{"compound": "BiK2F7", "space_group": "P21/c, no. 14", "method": "HSE", "total spin moment [μB/formula unit]": 0.00}
{"compound": "SnTlBr3", "space_group": "R3, no. 146", "method": "r2SCAN+rVV10", "magnetic moment per formula unit [μB]": 0.00}
{"compound": "CePtIn3", "space_group": "I4mm", "method": "HSEsol", "remark": "another spin order may be lower", "total magnetic moment [μB per formula unit]": 1.05}
{"compound": "Sr2Cu(BO3)2", "space_group": "P21/c", "method": "r²SCAN", "total magnetic moment [μB/formula unit]": 1.00}
{"compound": "AlPd2Eu2", "space_group": "Fdd2, no. 43", "method": "GGA-PBEsol", "remark": "another spin order may be lower", "magnetic moment [μB/formula unit]": 13.90}
{"compound": "Co3Fe2Th", "space_group": "Cmmm, no. 65", "method": "r²SCAN", "net magnetic moment per f.u. [Bohr magnetons]": 8.95}
{"compound": "Rh2Ir2Pt", "space_group": "C2/m", "method": "r²SCAN", "magnetic moment [μB per formula unit]": 0.00}
{"compound": "Yb2Ba3O5Br", "space_group": "P4/mmm, no. 123", "method": "r2SCAN+rVV10", "remark": "the magnetic order is undecided", "net magnetic moment [μB per formula unit]": 1.00}
{"compound": "GeICl", "space_group": "Pnma, no. 62", "method": "r²SCAN", "magnetic moment [μB per formula unit]": 0.00}
{"compound": "MoCaSrTe4", "space_group": "P-1, no. 2", "method": "r²SCAN", "net moment per formula unit [μB]": 0.00}
{"compound": "TaNbVWTe8", "space_group": "Cm", "method": "r2SCAN+rVV10", "remark": "another spin order may be lower", "magnetic moment per formula unit [μB]": 1.91}
{"compound": "GaCuTi6", "space_group": "P4/mmm, no. 123", "method": "r²SCAN", "total spin moment [μB/formula unit]": 0.09}
{"compound": "CoLi3O4", "space_group": "Cmmm, no. 65", "method": "OFR2", "remark": "not the ground state", "net magnetic moment per f.u. [Bohr magnetons]": 2.0}
{"compound": "Pd20Mg3Si6", "space_group": "I4/mmm, no. 139", "method": "r²SCAN", "magnetic moment [μB per formula unit]": 0.00}
{"compound": "RuLa4Sb", "space_group": "P21/m, no. 11", "method": "r²SCAN", "net magnetic moment [μB/formula unit]": 0.49}
{"compound": "Ga2Pt7Mn6", "space_group": "I4mm, no. 107", "method": "r²SCAN", "total spin moment [μB per formula unit]": 0.00}
{"compound": "Ni6SiTe2", "space_group": "I4mm, no. 107", "method": "r²SCAN", "remark": "the magnetic order is undecided", "magnetic moment [μB per formula unit]": 0.22}
{"compound": "β-Zn2P2O7", "method": "HSE", "total magnetic moment [μB per formula unit]": 0.00}
{"compound": "Ag2BaSiTe4", "space_group": "I222, no. 23", "method": "r2SCAN+rVV10", "magnetic moment [μB/formula unit]": 0.00}
{"compound": "BaGd2CuO5", "space_group": "Pnma", "method": "r2SCANh", "remark": "in its own antiferromagnetic order", "net moment [μB/formula unit]": 0.00}
{"compound": "Sn5AuGe", "space_group": "R3m, no. 160", "method": "r²SCAN", "net magnetic moment per f.u. [Bohr magnetons]": 0.00}
{"compound": "VTa8Zn7O28", "space_group": "P1, no. 1", "method": "PBE0", "remark": "the magnetic order is undecided", "total spin moment per formula unit [μB]": 3.00}
{"compound": "Al3Pt12Mo", "space_group": "P4/mmm, no. 123", "method": "r²SCAN", "total magnetic moment [μB/formula unit]": 0.73}
{"compound": "Ag4FeHf", "space_group": "F-43m, no. 216", "method": "GGA-PBEsol", "remark": "another spin order may be lower", "total spin moment [μB per formula unit]": 2.04}